1. F4Pb (I41/amd): optB86b-vdW unit cell volume 270.2 Å³, number of atoms in the cell 20, volume per atom 13.51 Å³